According to r²SCAN, Cu2ZnSiSe2S2 (C2, no. 5) (at 300 K) has an upper cut-off frequency enclosing 50% of the integrated spectral thermal conductivity κ(ω) of 33 1/cm and an upper cut-off frequency enclosing 90% of the integrated spectral thermal conductivity κ(ω) of 62 1/cm.
According to r2SCAN+rVV10 shifted to the HSE06 gap, AgBiSnTe3 (P21/m) has a calculated absorption onset relative to the band gap of 0.26 eV, a direct absorption onset at α = 10 μm⁻¹ of 1.33 eV, a linear absorption coefficient (direct transitions, 589 nm) of 89 per μm and a photovoltaic efficiency limit of a 0.5 μm film from direct optical transitions of 23.2 %.
According to r²SCAN, KY3F10-type KYb3F10 has an n-type DOS effective mass of 33 m_0, a N_c at room temperature of 4.7e+21 cm⁻³, an energy separation to the next conduction band of the same spin of 0.00 eV, an E(VB) − E(VB−1) in the spin channel of the valence-band maximum of 0.00 eV and an E_VBM − E_VBM(opposite spin) of 0.96 eV.
According to r2SCAN with HSE06's shift, a-La0.43Zr0.38Hf0.19O1.785 (remark: a learned potential made the glass) has a calculated optical band gap E_g from the Tauc plot of 5.189 eV and a refractive index at 633 nm of 2.096.